DFT results

PET-OMAD-S (machine-learned potential) gives NiAgO2 in P2/m a unit-cell volume (Z = 2) of 90.37 Å³.
optB86b-vdW gives Rb$_2$CP$_2$ in C2/m a unit cell volume (Z = 2) of 316.9 Å³.